First-principles data

Q: What does r²SCAN give for NaNbS2 (P63/mmc)?
A: The field gradient Vzz (Na) is -0.96 ×10²¹ V/m², the field gradient's asymmetry (Na) is 0.00, the quadrupole coupling size (Na) is 2.40 MHz, the highest NQR line (Na) is 1.20 MHz, the field gradient Vzz (Nb) is -3.68 ×10²¹ V/m² and the field gradient's asymmetry (Nb) is 0.00.

Q: What does r²SCAN give for Ti2Sn (P63/mmc)?
A: The field gradient Vzz (Sn) is 3.52 ×10²¹ V/m² and the field gradient's asymmetry (Sn) is 0.00.

Task: estimate the r²SCAN result for HfZrTiNb (P4mm).
Answer: field gradient Vzz (Nb) 5.53 ×10²¹ V/m², field gradient's asymmetry (Nb) 0.00, quadrupole coupling size (Nb) 42.8 MHz and highest NQR line (Nb) 7.13 MHz

Q: What does r2SCAN+rVV10 give for Ag2NpI8 (C2/m)?
A: The field gradient Vzz (Ag) is 11.0 ×10²¹ V/m² and the field gradient's asymmetry (Ag) is 0.14.

Q: What does r2SCAN+U give for CaCrTi(PO4)3 (R3c)?
A: The field gradient Vzz (Ca) is -5.32 ×10²¹ V/m², the field gradient's asymmetry (Ca) is 0.00, the quadrupole coupling size (Ca) is 5.25 MHz, the highest NQR line (Ca) is 1.13 MHz, the field gradient Vzz (Cr) is 0.48 ×10²¹ V/m² and the field gradient's asymmetry (Cr) is 0.00.

Q: What does r²SCAN give for ZrTa3C4 (I4/mmm)?
A: The field gradient Vzz (Zr) is 2.72 ×10²¹ V/m², the field gradient's asymmetry (Zr) is 0.00, the quadrupole coupling size (Zr) is 11.6 MHz and the highest NQR line (Zr) is 3.48 MHz.

Q: What does r²SCAN give for PdPt9In2 (P4/mmm)?
A: The field gradient Vzz (Pd) is -2.61 ×10²¹ V/m², the field gradient's asymmetry (Pd) is 0.00, the quadrupole coupling size (Pd) is 41.7 MHz, the highest NQR line (Pd) is 12.5 MHz, the field gradient Vzz (In) is -0.78 ×10²¹ V/m² and the field gradient's asymmetry (In) is 0.00.

Q: What does r²SCAN give for Zn2InGa (Cmcm)?
A: The field gradient Vzz (Zn) is -2.90 ×10²¹ V/m², the field gradient's asymmetry (Zn) is 0.11, the quadrupole coupling size (Zn) is 8.55 MHz, the highest NQR line (Zn) is 2.56 MHz, the field gradient Vzz (In) is 3.47 ×10²¹ V/m² and the field gradient's asymmetry (In) is 0.93.

Task: estimate the r²SCAN result for NaMgAlCl6 (P-31c).
Answer: field gradient Vzz (Cl) 9.48 ×10²¹ V/m², field gradient's asymmetry (Cl) 0.95, quadrupole coupling size (Cl) 18.7 MHz and highest NQR line (Cl) 10.7 MHz

Q: What does r²SCAN give for Ba2GaRuO6 (Fm-3m)?
A: The field gradient Vzz (Ba) is 0.25 ×10²¹ V/m², the field gradient's asymmetry (Ba) is 0.00, the quadrupole coupling size (Ba) is 1.45 MHz, the highest NQR line (Ba) is 0.727 MHz, the field gradient Vzz (Ga) is -0.013 ×10²¹ V/m² and the field gradient's asymmetry (Ga) is 0.00.

Task: estimate the r²SCAN result for Mg2Pd3Cu (P4/mmm).
Answer: field gradient Vzz (Mg) 0.13 ×10²¹ V/m², field gradient's asymmetry (Mg) 0.00, quadrupole coupling size (Mg) 0.615 MHz, highest NQR line (Mg) 0.185 MHz, field gradient Vzz (Cu) 1.20 ×10²¹ V/m² and field gradient's asymmetry (Cu) 0.00

Q: What does r²SCAN give for YPd2Zn4 (P4_2/mnm)?
A: The field gradient Vzz (Zn) is 4.59 ×10²¹ V/m², the field gradient's asymmetry (Zn) is 0.23, the quadrupole coupling size (Zn) is 13.5 MHz and the highest NQR line (Zn) is 4.02 MHz.

Q: What does r²SCAN give for BaDy2PdO5 (P4/mbm)?
A: The field gradient Vzz (Ba) is -8.39 ×10²¹ V/m², the field gradient's asymmetry (Ba) is 0.00, the quadrupole coupling size (Ba) is 47.9 MHz and the highest NQR line (Ba) is 23.9 MHz.

Q: What does r2SCAN+rVV10 give for Na2SnSiS4 (Pmn2_1)?
A: The field gradient Vzz (Si) is 1.50 ×10²¹ V/m² and the field gradient's asymmetry (Si) is 0.47.

Q: What does r²SCAN give for Hf3Rh4Al (P4/mmm)?
A: The field gradient Vzz (Rh) is 3.49 ×10²¹ V/m², the field gradient's asymmetry (Rh) is 0.30, the field gradient Vzz (Al) is 0.09 ×10²¹ V/m², the field gradient's asymmetry (Al) is 0.00, the quadrupole coupling size (Al) is 0.311 MHz and the highest NQR line (Al) is 0.093 MHz.

Task: estimate the r²SCAN result for CeNiIn (P-62m).
Answer: field gradient Vzz (In) -3.21 ×10²¹ V/m², field gradient's asymmetry (In) 0.57, quadrupole coupling size (In) 60.0 MHz and highest NQR line (In) 9.73 MHz

Task: estimate the r²SCAN result for WPt5Cu2 (I4/mmm).
Answer: field gradient Vzz (W) -2.70 ×10²¹ V/m², field gradient's asymmetry (W) 0.00, field gradient Vzz (Cu) 0.04 ×10²¹ V/m² and field gradient's asymmetry (Cu) 0.00

Task: estimate the r²SCAN result for Pt7InP2 (I4/mmm).
Answer: field gradient Vzz (In) 2.43 ×10²¹ V/m², field gradient's asymmetry (In) 0.00, quadrupole coupling size (In) 45.4 MHz, highest NQR line (In) 7.57 MHz, field gradient Vzz (P) 0.37 ×10²¹ V/m² and field gradient's asymmetry (P) 0.00

Task: estimate the r²SCAN result for CaTm2S4 (Pnma).
Answer: field gradient Vzz (Ca) -0.69 ×10²¹ V/m², field gradient's asymmetry (Ca) 0.71, quadrupole coupling size (Ca) 0.677 MHz and highest NQR line (Ca) 0.137 MHz

Task: estimate the r²SCAN result for Sr3Pd2Pt7 (R-3m).
Answer: field gradient Vzz (Pd) -6.46 ×10²¹ V/m², field gradient's asymmetry (Pd) 0.00, quadrupole coupling size (Pd) 103 MHz and highest NQR line (Pd) 30.9 MHz

Task: estimate the r²SCAN result for Ca3Ni2Ge2 (Pbcm).
Answer: field gradient Vzz (Ni) 4.19 ×10²¹ V/m², field gradient's asymmetry (Ni) 0.54, quadrupole coupling size (Ni) 16.4 MHz and highest NQR line (Ni) 8.59 MHz

Task: estimate the r²SCAN result for HfTaMn4 (P-3m1).
Answer: field gradient Vzz (Hf) -8.00 ×10²¹ V/m², field gradient's asymmetry (Hf) 0.32, quadrupole coupling size (Hf) 652 MHz, highest NQR line (Hf) 138 MHz, field gradient Vzz (Ta) -6.35 ×10²¹ V/m² and field gradient's asymmetry (Ta) 0.69

Q: What does r²SCAN give for ScPd9Zn2 (P4/mmm)?
A: The field gradient Vzz (Sc) is -0.36 ×10²¹ V/m², the field gradient's asymmetry (Sc) is 0.00, the quadrupole coupling size (Sc) is 1.90 MHz, the highest NQR line (Sc) is 0.406 MHz and the field gradient Vzz (Zn) is 0.02 ×10²¹ V/m².

Task: estimate the r²SCAN result for SrCaMgF6 (P-31c).
Answer: field gradient Vzz (F) 2.34 ×10²¹ V/m² and field gradient's asymmetry (F) 0.98